| formula | symmetry | method | mean distance from Al to its 4 nearest neighbours [Å] | mean distance from Ga to its 4 nearest neighbours [Å] |
|---|---|---|---|---|
| Ag4Al3GaTe8 | Cm | DFT (r2SCAN) | 2.667 | 2.686 |